r²SCAN run on Nb3W2Mo4 (space group P-3m1) finished: shortest Nb–Mo distance = 2.74 Å, shortest W–Mo distance = 2.74 Å
r2SCAN shifted to the HSE06 gap run on monoclinic Cu2AsPO7 (space group Cm, No. 8) finished: long-wavelength refractive index = 1.80, high-frequency dielectric constant = 3.24, index of refraction n for 589 nm light = 1.84, long-wavelength birefringence = 0.173, refractive-index anisotropy at 589 nm = 0.198, ν_d = 30